First-principles data

the study of doping limits (r²SCAN, against HSE06's band edges) predicts that Ti2SnO6 (space group Pnnm) has a n-type doping limit below the conduction-band bottom of 0.03 eV.

the study of doping limits (r²SCAN+rVV10, against HSE06's band edges) gives Ag2CdGeTeSe3 (space group Cm) a n-type doping limit below the conduction-band bottom of 0.13 eV and a p-type doping limit above the valence-band top of 0.05 eV.

the study of doping limits (r²SCAN, against HSE06's band edges) gives Cu2HgSiSe2S2 (space group C2) a n-type doping limit below the conduction-band bottom of 0.47 eV and a p-type doping limit above the valence-band top of 0.03 eV.

the study of doping limits (r²SCAN+rVV10, against HSE06's band edges) gives GaInZnSe₄ (space group I-4, No. 82) a n-type doping limit below the conduction-band bottom of 0.28 eV and a p-type doping limit above the valence-band top of 0.68 eV.

the study of doping limits (r²SCAN, against HSE06's band edges) predicts that Ag₆SiO₈S (space group I4₁/amd, No. 141) has a n-type doping limit below the conduction-band bottom of -0.51 eV, a p-type doping limit above the valence-band top of -0.33 eV and a lower doping limit of -0.51 eV.